Computed values

MnZnF4 (space group P1) was studied in r2SCAN meta-GGA (remark: not the ground state), where its net moment per formula unit equals 5.00 μB.

L12 FePt₃ (space group Pm-3m) was studied in r2SCAN meta-GGA, where its total magnetic moment equals 0.00 μB/formula unit.

Within DFT (PBEsol), Li₃MgCr₂Pd₁₈ (space group I4mm) (remark: not the ground state) is found to have a total spin moment of 5.87 μB/formula unit.

Within r2SCAN meta-GGA, Mn3Os2Si (space group Immm) is found to have a total magnetic moment per formula unit of 0.09 μB.

Within r2SCAN+U, Mn₂GeO₆ (space group P4₂/mnm) is found to have a magnetic moment of 0.00 μB/formula unit.

TlIn₅S₆ (space group P2₁/m) was studied in r2SCAN+rVV10, where its total spin moment equals 0.00 μB per formula unit.

Ti₂VIn (space group P4/mmm) was studied in r2SCAN meta-GGA, where its magnetic moment equals 0.00 μB per formula unit.

MgMnCoPt (space group F-43m) was studied in r2SCAN+rVV10 (remark: another spin order may be lower), where its net moment equals 5.09 μB per formula unit.

Within r2SCAN meta-GGA, Yb2Hg (space group Pnma) is found to have a magnetic moment per formula unit of 0.00 μB.

Within r2SCAN+U+rVV10, K₂Tl₂MnCl₆ (space group C2/m) is found to have a total spin moment of 0.00 μB per formula unit.

Within rev-vdW-DF2, HgF₂ (space group P-3m1) is found to have a net moment per formula unit of 0.00 μB.

NbV5C3 (space group C2/m) was studied in r2SCAN meta-GGA, where its net moment equals 0.00 μB per formula unit.

RbCoAsO₄ (space group Pna2₁) was studied in r2SCAN meta-GGA (remark: another spin order may be lower), where its magnetic moment per formula unit equals 3.00 μB.

Sr₂VO₃ (space group P-3m1) was studied in HSE06 hybrid DFT (remark: not the ground state), where its net moment equals 3.0 μB/formula unit.

Within r2SCAN meta-GGA, PrRh₂P₂ (space group P4/nmm) (remark: 4f moments left out) is found to have a magnetic moment of 0.00 μB per formula unit.

Within r2SCAN+rVV10, UZrN2 (space group R-3m) is found to have a net moment per formula unit of 2.10 μB.

Within r2SCAN+rVV10, B₂O₃ (space group P6₃) is found to have a net magnetic moment of 0.00 μB per formula unit.

Within PBEsol+SOC, MoTeS₄ (space group P2/m) is found to have a net magnetic moment per formula unit of 0.00 μB.

Mn2FeAs2O8 (space group P21/c) was studied in r2SCAN meta-GGA, where its net moment equals 0.00 μB per formula unit.

Within r2SCAN meta-GGA, MnO (space group P4₂/mmc) (remark: not the ground state) is found to have a net moment per formula unit of 3.74 μB.

Within r2SCAN+rVV10, Ba₃Mn₂Cd₄Sb₆ (space group P-3m1) is found to have a net magnetic moment of 0.00 μB per formula unit.

Within DFT (PBEsol), Zr₄Ti₃Ge₂C₆ (space group P6₃/mmc) is found to have a total spin moment of 0.00 μB/formula unit.

LiFeBr₂I₂ (space group C2) was studied in HISS, where its magnetic moment per formula unit equals 0.00 μB.

AgZnGaSe3 (space group C222) was studied in r2SCAN+rVV10, where its total spin moment equals 0.00 μB/formula unit.